DFT results

## CSi5 [P3m1], neutral vacancy on the Si sublattice (VSi) (site 5 of 5), supercell size: 24 atoms, chemical potential limit: Si-rich
SCAN results
remark: doubtful: it includes the strain energy of another functional's geometry
defect formation energy: 2.91 eV

## TaWC2 [Pmm2], neutral vacancy on the Ta sublattice (VTa), 32-atom supercell, elemental reference states
rev-vdW-DF2 results
remark: doubtful: it includes the strain energy of another functional's geometry
defect formation energy: 5.35 eV

## bcc Mo, neutral H at an interstitial site (H_i), 32-atom supercell, elemental reference states
MACE-MPA-0 (machine-learned potential) results
defect formation energy: 0.49 eV

## T2-MgAl2C2, neutral Mg antisite on the Al site (MgAl), 30-atom supercell, elemental reference states
PET-OMat-S (machine-learned potential) results
defect formation energy: 1.77 eV

## Sn6Ge3Si5 [P1], neutral Sn antisite on the Si site (SnSi) (next to 2 Si and 2 Sn), 28-atom supercell, elemental reference states
MACE-MPA-0 (machine-learned potential) results
defect formation energy: 0.12 eV

## awaruite (FeNi3), neutral vacancy on the Ni sublattice (VNi), supercell size: 32 atoms, chemical potential limit: Ni-rich
DFT (PBEsol) results
defect formation energy: 1.87 eV

## TiIrO4 [Cmmm], neutral O vacancy (next to 2 Ir and 1 Ti), 24-atom cell, from the pure elements
SevenNet-0 (machine-learned potential) results
defect formation energy: 2.69 eV

## Sr2InAl7 [C2], neutral H at an interstitial site (H_i), 30-atom supercell, elemental reference states
vdW-DF-C09 results
remark: doubtful: it includes the strain energy of another functional's geometry
defect formation energy: 0.20 eV

## WMoO2S2 [P-6m2], neutral W vacancy, 24-atom cell, from the pure elements
PBE+D3(BJ) results
defect formation energy: 5.80 eV

## Ga8Se5S3, neutral Ga vacancy (site 1 of 8) in a sheet, 32-atom cell, from the pure elements
SevenNet-0 (machine-learned potential) results
defect formation energy: 1.97 eV

## Zn6S5 [I-4m2], neutral vacancy on the Zn sublattice (VZn), Zn-rich limit
DFT (r2SCAN) results
defect formation energy: 1.32 eV

## PtTl2 [I4/mcm], neutral Tl interstitial (Tl_i), supercell size: 24 atoms, chemical potential limit: Tl-rich
PET-OMat-S (machine-learned potential) results
defect formation energy: 1.90 eV